{"compound": "Pnma SrY2O4(100) on P63/mmc WSe2(0001)", "method": "r2SCAN+rVV10 with HSE06 band edges", "valence-band edge of SrY2O4 above that of WSe2 [eV]": -0.175, "conduction-band edge of SrY2O4 above that of WSe2 [eV]": 3.71}
{"compound": "Ca2Ta2O7 (110) on top of GeS (001)", "method": "r2SCAN+rVV10 with HSE06 band edges", "valence-band edge of Ca2Ta2O7 above that of GeS [eV]": -1.84, "conduction-band edge of Ca2Ta2O7 above that of GeS [eV]": 0.18}
{"compound": "GaAs (110) on top of cubic ZrO2 (110)", "method": "r2SCAN+rVV10 with HSE06 band edges", "valence-band edge of GaAs above that of ZrO2 [eV]": 2.70, "conduction-band edge of GaAs above that of ZrO2 [eV]": -0.99}
{"compound": "Fm-3m CaSe(100) on Pnnm RuSb2(110), fit 2", "method": "r2SCAN+rVV10 with HSE06 band edges", "valence-band edge of CaSe above that of RuSb2 [eV]": -0.704, "conduction-band edge of CaSe above that of RuSb2 [eV]": 1.62}
{"compound": "YPO4 (110) on top of CoCr2O4 (111)", "method": "r2SCAN+rVV10 with HSE06 band edges", "valence-band edge of YPO4 above that of CoCr2O4 [eV]": -2.32, "conduction-band edge of YPO4 above that of CoCr2O4 [eV]": 1.70}
{"compound": "MgBr2 (0001) on top of La4Ti3O12 (0001)", "method": "r2SCAN+rVV10 with HSE06 band edges", "valence-band edge of MgBr2 above that of La4Ti3O12 [eV]": -1.51, "conduction-band edge of MgBr2 above that of La4Ti3O12 [eV]": -0.550}
{"compound": "SiO2 (100) [P4_32_12] on top of Ge2Sb2Te5 (0001)", "method": "r2SCAN+rVV10 with HSE06 band edges", "valence-band edge of SiO2 above that of Ge2Sb2Te5 [eV]": -3.55, "conduction-band edge of SiO2 above that of Ge2Sb2Te5 [eV]": 3.71}
{"compound": "ε-GaSe (0001) on top of Ba3W2O9 (11-23)", "method": "r2SCAN+rVV10 with HSE06 band edges", "valence-band edge of GaSe above that of Ba3W2O9 [eV]": 1.96, "conduction-band edge of GaSe above that of Ba3W2O9 [eV]": -1.18}
{"compound": "zinc-blende BN (110) on top of Nb2O5 (100)", "method": "r2SCAN+rVV10 with HSE06 band edges", "valence-band edge of BN above that of Nb2O5 [eV]": 1.84, "conduction-band edge of BN above that of Nb2O5 [eV]": 3.53}
{"compound": "SnO (001) on top of NbRuSb (100)", "method": "r2SCAN+rVV10 with HSE06 band edges", "valence-band edge of SnO above that of NbRuSb [eV]": 0.59, "conduction-band edge of SnO above that of NbRuSb [eV]": -0.16}
{"compound": "InGaAs2 (100) [zincblende (110)] on top of TiCoSb (110)", "method": "r2SCAN+rVV10 with HSE06 band edges", "valence-band edge of InGaAs2 above that of TiCoSb [eV]": -0.15, "conduction-band edge of InGaAs2 above that of TiCoSb [eV]": -0.99}
{"compound": "BeTe (110) on top of Mg3NF3 (100)", "method": "r2SCAN+rVV10 with HSE06 band edges", "valence-band edge of BeTe above that of Mg3NF3 [eV]": 2.10, "conduction-band edge of BeTe above that of Mg3NF3 [eV]": -1.00}